Calculated properties

Formula; Space group; Method; Result
BiPtBa; P6̄m2, #187; r2SCAN+rVV10; "electron occupation of the 5p subshell per barium atom 6.0; barium 5p band centre (filled states only, Fermi level at zero) -13.39 eV; electron occupation of the 5d subshell per platinum atom 9.3; platinum 5d band centre (filled states only, Fermi level at zero) -2.51 eV; electron occupation of the 6s subshell per bismuth atom 1.8; bismuth 6s band centre (filled states only, Fermi level at zero) -10.82 eV"
Pu₃CaTl₄O₁₂; Im3̄m, #229; r2SCAN+U; "electron occupation of the 5f subshell per plutonium atom 4.7; occupied Pu 5f band centre relative to the VBM -2.15 eV; electron occupation of the 2p subshell per oxygen atom 4.6; occupied O 2p band centre relative to the VBM -2.67 eV"
Sc₄P₃Se; Cmmm, #65; DFT (r2SCAN); "electron occupation of the 3d subshell per scandium atom 1.8; scandium 3d band centre (filled states only, Fermi level at zero) -3.30 eV; electron occupation of the 3p subshell per phosphorus atom 4.1; phosphorus 3p band centre (filled states only, Fermi level at zero) -3.23 eV; electron occupation of the 4p subshell per selenium atom 4.7; selenium 4p band centre (filled states only, Fermi level at zero) -4.70 eV"
IrCa₃Ge₃; Cmcm, #63; DFT (r2SCAN); "electron occupation of the 5d subshell per iridium atom 8.3; iridium 5d band centre (filled states only, Fermi level at zero) -2.50 eV; electron occupation of the 4s subshell per germanium atom 1.5; germanium 4s band centre (filled states only, Fermi level at zero) -8.60 eV; electron occupation of the 4p subshell per germanium atom 3.5; germanium 4p band centre (filled states only, Fermi level at zero) -2.58 eV"
Y2Ir5B2; R-3m; DFT (r2SCAN); "electron occupation of the 4d subshell per yttrium atom 2.1; yttrium 4d band centre (filled states only, Fermi level at zero) -2.70 eV; electron occupation of the 5d subshell per iridium atom 7.9; iridium 5d band centre (filled states only, Fermi level at zero) -3.12 eV; electron occupation of the 2p subshell per boron atom 2.5; boron 2p band centre (filled states only, Fermi level at zero) -4.94 eV"
TlLi₂NaCl₆; R3, #146; DFT (r2SCAN); "electron occupation of the 6s subshell per thallium atom 1.0; occupied Tl 6s band centre relative to the VBM -5.32 eV; electron occupation of the 6p subshell per thallium atom 1.3; electron occupation of the 3p subshell per chlorine atom 5.6; occupied Cl 3p band centre relative to the VBM -1.05 eV"
PdTiHf₄; P4/mmm, #123; DFT (r2SCAN); "electron occupation of the 5d subshell per hafnium atom 3.1; hafnium 5d band centre (filled states only, Fermi level at zero) -1.64 eV; electron occupation of the 3d subshell per titanium atom 2.8; titanium 3d band centre (filled states only, Fermi level at zero) -1.14 eV; electron occupation of the 4d subshell per palladium atom 9.2; palladium 4d band centre (filled states only, Fermi level at zero) -4.00 eV"
Hg₃K₆Rb₂O; C2/m, #12; DFT (r2SCAN); "electron occupation of the 4p subshell per rubidium atom 6.0; rubidium 4p band centre (filled states only, Fermi level at zero) -13.29 eV; electron occupation of the 3p subshell per potassium atom 5.9; potassium 3p band centre (filled states only, Fermi level at zero) -15.58 eV; electron occupation of the 5d subshell per mercury atom 10; mercury 5d band centre (filled states only, Fermi level at zero) -7.64 eV"
Ti₂NpTl₃Te₆; C2/m, #12; r2SCAN+rVV10; "electron occupation of the 6s subshell per thallium atom 1.9; thallium 6s band centre (filled states only, Fermi level at zero) -5.71 eV; electron occupation of the 6p subshell per thallium atom 1.1; electron occupation of the 6d subshell per neptunium atom 2.1; electron occupation of the 5f subshell per neptunium atom 4.2; neptunium 5f band centre (filled states only, Fermi level at zero) -1.00 eV"
Co₂Tl₃KCl₈; P3̄m1, #164; r2SCAN+U+rVV10; "electron occupation of the 3p subshell per potassium atom 6.0; occupied K 3p band centre relative to the VBM -11.66 eV; electron occupation of the 6s subshell per thallium atom 1.9; occupied Tl 6s band centre relative to the VBM -3.27 eV; electron occupation of the 6p subshell per thallium atom 0.6; electron occupation of the 3d subshell per cobalt atom 7.2"
InAgCa; Imm2, #44; DFT (r2SCAN); "electron occupation of the 4d subshell per silver atom 9.8; silver 4d band centre (filled states only, Fermi level at zero) -4.94 eV; electron occupation of the 5s subshell per indium atom 1.5; indium 5s band centre (filled states only, Fermi level at zero) -5.50 eV; electron occupation of the 5p subshell per indium atom 3.0; indium 5p band centre (filled states only, Fermi level at zero) -1.83 eV"
post-perovskite ZnNaF₃; Cmcm, #63; DFT (r2SCAN); "electron occupation of the 3d subshell per zinc atom 10; occupied Zn 3d band centre relative to the VBM -2.95 eV; electron occupation of the 2p subshell per fluorine atom 5.8; occupied F 2p band centre relative to the VBM -2.49 eV"
NpRb₂CsF₈; I4̄m2, #119; r2SCAN+U; "electron occupation of the 5f subshell per neptunium atom 3.3; occupied Np 5f band centre relative to the VBM -1.33 eV; electron occupation of the 2p subshell per fluorine atom 5.5; occupied F 2p band centre relative to the VBM -2.22 eV"
Sr₈P₅F; I4̄, #82; r2SCAN+rVV10; "electron occupation of the 3p subshell per phosphorus atom 4.9; occupied P 3p band centre relative to the VBM -1.14 eV; electron occupation of the 2p subshell per fluorine atom 5.8; occupied F 2p band centre relative to the VBM -5.49 eV"
Sc3Cu2Ag3; P-62m; DFT (r2SCAN); "electron occupation of the 3d subshell per scandium atom 1.9; scandium 3d band centre (filled states only, Fermi level at zero) -1.95 eV; electron occupation of the 3d subshell per copper atom 9.7; copper 3d band centre (filled states only, Fermi level at zero) -3.53 eV; electron occupation of the 4d subshell per silver atom 9.8; silver 4d band centre (filled states only, Fermi level at zero) -5.20 eV"
YPt2Zn; Pnma; DFT (r2SCAN); "electron occupation of the 4d subshell per yttrium atom 2.1; yttrium 4d band centre (filled states only, Fermi level at zero) -2.98 eV; electron occupation of the 5d subshell per platinum atom 9.2; platinum 5d band centre (filled states only, Fermi level at zero) -3.15 eV; electron occupation of the 3d subshell per zinc atom 9.9; zinc 3d band centre (filled states only, Fermi level at zero) -7.39 eV"